With r2SCAN+U, we obtain for σ-Ni2P2O7 (space group P21/c) a magnetic moment of 0.00 μB/formula unit.
Calculations on UTe15O48 (space group R-3) with r2SCANh yield a net magnetic moment of 0.00 μB/formula unit.
With hybrid DFT (HSE06), we obtain for Ru2PbBaO6 (space group Imm2) (remark: another spin order may be lower) a total spin moment of 4.0 μB per formula unit.
With r2SCAN+rVV10, we obtain for Ta2BaSe4 (space group Cmm2) a magnetic moment of 0.00 μB per formula unit.
With r2SCAN+rVV10, we obtain for Pa2O3Cl4 (space group C2/m) a total spin moment per formula unit of 0.00 μB.
With r2SCAN+rVV10, we obtain for Te2S3 (space group P21) a total spin moment of 0.00 μB per formula unit.
With DFT (PBE), we obtain for Fe2STe (space group P-6m2) (remark: another spin order may be lower) a net magnetic moment of 4.50 μB per formula unit.
Calculations on La3Ca2Tl3S8 (space group R-3m) with DFT (r2SCAN) yield a magnetic moment of 0.00 μB per formula unit.
With DFT (PBEsol), we obtain for EuCd (space group Pnma) (remark: another spin order may be lower) a net magnetic moment of 7.33 μB per formula unit.
Calculations on PuO3H3 (space group P63) with r2SCAN+rVV10 (remark: the magnetic order is undecided) yield a magnetic moment of 5.00 μB/formula unit.
With DFT (r2SCAN), we obtain for SnY (space group Cmcm) a total spin moment of 0.00 μB per formula unit.
Calculations on In2MgSe4 (space group I-4) with DFT (r2SCAN) yield a total magnetic moment of 0.00 μB per formula unit.
Calculations on EuAsO4 (space group I41/amd) with HSE06+D3 yield a net moment per formula unit of 6.0 μB.
Calculations on ReNb3Se8 (space group Cm) with DFT (r2SCAN) (remark: other calculations of this phase find no net moment) yield a magnetic moment of 1.56 μB/formula unit.
With DFT (r2SCAN), we obtain for ZnCa3O4 (space group P63mc) a total magnetic moment of 0.00 μB per formula unit.
Calculations on Th4Si3Cl2 (space group P-3m1) with r2SCAN+rVV10 yield a total magnetic moment per formula unit of 0.00 μB.
With DFT (r2SCAN), we obtain for AgY5Te4 (space group I4/m) a net magnetic moment of 0.00 μB per formula unit.
With vdW-DF-cx, we obtain for Ni5Co (space group Cmmm) a magnetic moment per formula unit of 4.82 μB.
With RPBE, we obtain for TaFeCa2O6 (space group I4/m) (remark: not the ground state) a total spin moment of 5.0 μB per formula unit.
Calculations on Nb4Ti3BaO17 (space group Cmcm) with DFT (r2SCAN) yield a net moment per formula unit of 0.00 μB.
With DFT (r2SCAN), we obtain for CaAu3Ge (space group P4/nmm) a total spin moment per formula unit of 0.00 μB.
Calculations on thortveitite-type In2Si2O7 with hybrid DFT (HSE06) yield a magnetic moment of 0.00 μB/formula unit.
Calculations on CuSr2K2O2F4 (space group I4/mmm) with DFT (r2SCAN) yield a magnetic moment per formula unit of 0.00 μB.
Calculations on Ag3Co5 (space group Imm2) with optPBE-vdW (remark: another spin order may be lower) yield a total magnetic moment of 8.22 μB per formula unit.